Computed values

- Br1 F8 Na2 (space group C2/m): r2SCAN shifted to the HSE06 gap direct-transition absorption onset at α = 1 × 10⁴ cm⁻¹ 4.00 eV, theoretical optical absorption onset relative to Eg 0.38 eV, direct-transition absorption onset at α = 10 × 10⁴ cm⁻¹ 4.76 eV, α_dir(589 nm) 0.00 per μm, photovoltaic efficiency limit of a 0.5 μm film from direct optical transitions 0.2 %
- Cl1 Cs1 O3 U1 (space group P2_1/m): r2SCAN shifted to the HSE06 gap direct-transition absorption onset at α = 1 × 10⁴ cm⁻¹ 3.87 eV, theoretical optical absorption onset relative to Eg 0.08 eV, direct-transition absorption onset at α = 10 × 10⁴ cm⁻¹ 4.25 eV, α_dir(589 nm) 0.00 per μm, photovoltaic efficiency limit of a 0.5 μm film from direct optical transitions 0.1 %
- Na3 O1 S3 V1 (space group Cmc2_1): r2SCAN shifted to the HSE06 gap direct-transition absorption onset at α = 1 × 10⁴ cm⁻¹ 2.97 eV, theoretical optical absorption onset relative to Eg 0.10 eV, direct-transition absorption onset at α = 10 × 10⁴ cm⁻¹ 3.13 eV, α_dir(589 nm) 0.00 per μm, photovoltaic efficiency limit of a 0.5 μm film from direct optical transitions 4.8 %
- C2 Ce1 K1 O6 (space group C2/c): r2SCAN+U shifted to the HSE06 gap direct-transition absorption onset at α = 1 × 10⁴ cm⁻¹ 5.54 eV, theoretical optical absorption onset relative to Eg 1.12 eV, direct-transition absorption onset at α = 10 × 10⁴ cm⁻¹ 7.66 eV, α_dir(589 nm) 0.00 per μm, photovoltaic efficiency limit of a 0.5 μm film from direct optical transitions 0.0 %